We ran r2SCAN on Sr4CoFeN4 (Cm) and found that its crystallographic density D_x is 4.79 g/cc, its energy relative to the most stable decomposition products is 50 meV/atom and its cohesive energy is 4.26 eV atom⁻¹.